{"formula": "Ag2PdPt5", "sg": "Fmmm, orthorhombic", "xc": "r2SCAN meta-GGA", "volume of the conventional unit cell [Å³]": 502.5, "number of atoms in the cell": 32, "volume per atom [Å³]": 15.70}
{"formula": "isoferroplatinum (Pt3Fe)", "xc": "PET-OMATPES (a learned potential that was trained on r2SCAN), at its own relaxed structure and not DFT's", "volume of the conventional unit cell (Z = 1) [Å³]": 58.84}
{"formula": "Pb2GeO6", "sg": "P42/mnm", "xc": "r2SCAN meta-GGA", "volume of the conventional unit cell [Å³]": 222.3, "number of formula units Z": 2}
{"formula": "TiRhCuGa", "sg": "F-43m", "xc": "DFT-LDA", "volume of the conventional unit cell (Z = 4) [Å³]": 212.8}
{"formula": "Zn4Pb7BaS12", "sg": "Pm, monoclinic", "xc": "DFT (PBE)", "volume of the conventional unit cell [Å³]": 601.9, "number of atoms in the cell": 24}
{"formula": "ordered CdSe0.2Te0.8", "sg": "I-4, tetragonal", "xc": "PET-MAD-S 1.6+D3(BJ) (machine-learned potential)", "volume of the conventional unit cell (20 atoms) [Å³]": 664.7, "volume per atom [Å³]": 33.24}
{"formula": "Cd2Hg2ZnS5", "sg": "R3m", "xc": "DFT (PBEsol)", "volume of the conventional unit cell (hexagonal axes, 30 atoms) [Å³]": 714.7, "volume per atom [Å³]": 23.82}
{"formula": "Na3CrF6 (sodium hexafluorochromate(III))", "sg": "P-31c, trigonal", "xc": "r2SCAN+U", "volume of the conventional unit cell [Å³]": 268.0, "number of formula units Z": 2}